Computed values

Ce$_{2}$(CN$_{2}$)N$_{2}$ (No. 164)
functional: r2SCAN
volume of the unit cell (Z = 1): 105.8 Å³

Nd$_{4}$Zn$_{3}$Ga (No. 166)
functional: r2SCAN
volume of the unit cell (hexagonal axes): 597.4 Å³
number of formula units Z: 3

GdFe4B (P6/mmm)
functional: r2SCAN
volume of the unit cell (12 atoms): 158.9 Å³

CaMn$_{3}$O$_{6}$ (No. 14)
functional: r²SCAN+U
volume of the unit cell (80 atoms): 872.0 Å³
volume per atom: 10.90 Å³